Calculated properties

[r2SCAN+U] ZnFeAlO4 [Imma]: total magnetic moment = 0.00 μB/formula unit
[HSE06] K5Ag4TbCu4F32 [P4] (remark: 4f moments left out): total magnetic moment = 0.00 μB/formula unit
[r2SCAN] Li2Gd3Mg13Ru2 [P4/mmm, no. 123] (remark: the magnetic order is undecided): total magnetic moment = 21.31 μB/formula unit
[r2SCAN+rVV10] CdBeS2 [I-42d, no. 122]: total magnetic moment = 0.00 μB/formula unit
[LDA] 2H-AgNiO2 [P63/mmc]: total magnetic moment = 0.42 μB/formula unit
[LDA] CdMnTe2 [I-42d] (remark: not the ground state): total magnetic moment = 4.99 μB/formula unit
[PBEsol] Cd2ZnBeTe4 [Pc]: total magnetic moment = 0.00 μB/formula unit
[r2SCAN] SrY11Zn2S10 [C2/m, no. 12]: total magnetic moment = 0.00 μB/formula unit
[r2SCAN] Tl3PbNi4O14 [R-3m, no. 166] (remark: the magnetic order is undecided): total magnetic moment = 1.00 μB/formula unit
[PBEsol] Co4PtSi5 [P4/m] (remark: another spin order may be lower): total magnetic moment = 1.25 μB/formula unit
[TPSS] Sc3Ti3FeBi2 [P-62m] (remark: another spin order may be lower): total magnetic moment = 2.67 μB/formula unit
[r2SCAN] Li5Pt3Sb3 [I-4m2, no. 119]: total magnetic moment = 0.00 μB/formula unit